DFT results

Q: What does r2SCAN give for Sc₄MgRhGa₂ intermetallic [R3̄m, #166]?
A: The energy above the convex hull is 49 meV per atom, the E_coh per atom is 4.24 eV/atom, the density of states at the Fermi level is 0.47 per eV per atom, the unenhanced Sommerfeld coefficient γ is 8.88 mJ/(mol K²) and the volumetric mass density is 4.89 g/cm^3.

Task: estimate the r2SCAN result for FeCoAl₂ intermetallic [I4/mmm, #139].
Answer: energy above the convex hull 25 meV per atom, E_coh per atom 4.51 eV/atom, density of states at the Fermi level 0.22 per eV per atom, unenhanced Sommerfeld coefficient γ 2.04 mJ/(mol K²) and volumetric mass density 5.88 g/cm^3

Q: What does r²SCAN+U give for Cs₃LiPu₂Cl₉ (cesium lithium plutonium chloride) [P3̄m1, #164]?
A: The energy above the convex hull is 0.0 meV per atom, the density of states at the Fermi level is 0.38 per eV per atom, the unenhanced Sommerfeld coefficient γ is 13.5 mJ/(mol K²), the volumetric mass density is 4.20 g/cm^3 and the N(EF) including spin-orbit coupling is 0.41 per eV per atom.

Q: What does r2SCAN give for Rh₅Pt₂ intermetallic [I4/mmm, #139]?
A: The energy above the convex hull is 14 meV per atom, the E_coh per atom is 5.52 eV/atom, the density of states at the Fermi level is 1.39 per eV per atom, the unenhanced Sommerfeld coefficient γ is 23.03 mJ/(mol K²), the volumetric mass density is 15.14 g/cm^3 and the spin-orbit-corrected formation energy per atom is -0.010 eV/atom.